Simulation summary

## barium tungsten nitride (BaWN3) in C2/m, (010) surface plane, 7.7 Å slab
mBEEF results
remark: doubtful: it includes the strain energy of another functional's geometry
surface energy: 0.60 J/m2

## intermetallic Pd5Au5In2 (311) in C2/m
r2SCAN meta-GGA results
surface energy: 1.10 J/m2

## Cd2 Hg1 S2 Te1 (100) in I-4m2, 8.6 Å slab
DFT-LDA results
remark: doubtful: it includes the strain energy of another functional's geometry
surface energy: 0.42 J/m2

## YAu2 in I4/mmm, (101) surface, ending in Au over Y
r2SCAN meta-GGA results
surface energy: 1.41 J/m2

## ErInO3 in P63cm, (21-30) surface
r2SCAN meta-GGA results
surface energy: 1.15 J/m2

## Sb1 Te3 (111) in P4/mmm
r2SCAN+rVV10 results
remark: perhaps lowered by a distortion
surface energy: 0.29 J/m2

## silver magnesium cadmium telluride (Ag2Mg2CdTe4) in C2/m, (201) surface plane
r2SCAN+rVV10 results
surface energy: 0.45 J/m2

## AgScS2 in I41md, (001) surface
r2SCAN meta-GGA results
remark: perhaps lowered by a distortion
surface energy: 0.48 J/m2

## intermetallic Au4Cu2Zn3 (010) in C2/m, 3.8 Å slab
r2SCAN meta-GGA results
surface energy: 1.17 J/m2

## ordered Zr0.75Ti0.25N (100) in I4/mmm, 11.2 Å slab
PET-OMat-S (machine-learned potential) results
surface energy: 1.14 J/m2

## intermetallic TaPd12Sn3 (112) in P4/mmm
RPBE results
surface energy: 1.18 J/m2

## sodium nickel cobalt oxide (NaNi2CoO6) in Cm, (201) surface plane, non-spin-polarized
r2SCAN+U+rVV10 results
remark: may be polar
surface energy: 1.42 J/m2

## Sn2SiSe4 in P212121, (210) surface
r2SCAN+rVV10 results
surface energy: 0.26 J/m2

## lanthanum niobium oxide (LaNb7O19) in P321, (10-10) surface plane, outermost layer 2 O, subsurface O and 3 O
r2SCAN meta-GGA results
surface energy: 1.09 J/m2

## strontium lanthanum scandium oxide (SrLa17Sc6O36) in P1, (101) surface plane
r2SCAN meta-GGA results
surface energy: 1.03 J/m2

## chalcopyrite CdSiAs2 in I-42d, (103) surface
r2SCAN meta-GGA results
surface energy: 0.76 J/m2

## L10 CoNi (110), 6.9 Å slab
TM results
remark: doubtful: it includes the strain energy of another functional's geometry
surface energy: 3.05 J/m2

## titanium tin hydride (Ti5Sn2H8) in P4/mmm, (001) surface plane
r2SCAN meta-GGA results
surface energy: 0.84 J/m2

## ScTi2PtN in I4/mcm, (100) surface, 5.7 Å film
PET-OMAD-S (machine-learned potential) results
surface energy: 1.88 J/m2

## intermetallic Ba3Pt4Bi4 (013) in Immm
r2SCAN meta-GGA results
surface energy: 0.62 J/m2

## intermetallic Mn5Co3 (104) in P4/mmm
r2SCAN meta-GGA results
surface energy: 2.22 J/m2

## La5YSb6 in C2/m, (010) surface, 13.6 Å film
r2SCAN meta-GGA results
surface energy: 1.00 J/m2

## Bi2 S2 Te1 (11-20) in R3m
r2SCAN+rVV10 results
surface energy: 0.55 J/m2

## CsN3O4 in Pca21, (010) surface, ending in Cs over O, O and N
r2SCAN meta-GGA results
surface energy: 0.16 J/m2